| Compound | Symmetry | Theory | Result |
|---|---|---|---|
| ordered Ta₀.₅Nb₀.₅OI₃ | #8 | MACE-MPA-0+D3(BJ) (machine-learned potential) | volume of the unit cell (20 atoms) 621.3 Å³ |
| ditantalum boride (Ta₂B) | #160 | DFT (PBEsol) | volume of the unit cell (hexagonal axes, 18 atoms) 248.8 Å³ |
| CoPtPdSi₃ | #99 | PET-OMat-S (machine-learned potential) | unit-cell volume (6 atoms) 79.27 Å³ |
| Co₃AgCu₂ | #156 | PET-OMat-S (machine-learned potential) | conventional cell volume (Z = 1) 74.60 Å³; volume per atom 12.43 Å³ |
| cubic antiperovskite Ba₃SnO | - | DFT (PBEsol) | unit cell volume (Z = 1) 156.5 Å³; volume per atom 31.29 Å³ |
| CaIrPdSn2 | P4/nmm | r2SCAN meta-GGA | volume of the unit cell 220.5 Å³; number of formula units Z 2; volume per atom 22.05 Å³ |
| SrInBi₂ | #12 | PET-MAD-S 1.6 (machine-learned potential) | conventional cell volume (8 atoms) 249.5 Å³ |
| CrWB2 | Amm2 | DFT (PBEsol) | unit cell volume 74.44 Å³; number of formula units Z 2 |
| Sr2NiPt | Amm2 | r2SCAN meta-GGA | cell volume V (8 atoms) 213.4 Å³ |
| LuAgTe₂ | #10 | r²SCAN+rVV10 | volume of the conventional unit cell 242.1 Å³; number of atoms in the cell 8 |
| HfTiRu₃ | #99 | DFT (PBEsol) | cell volume V 151.2 Å³; number of atoms in the cell 10 |
| TiNb₂Mo | #216 | r2SCAN meta-GGA | conventional cell volume (Z = 4) 270.6 Å³ |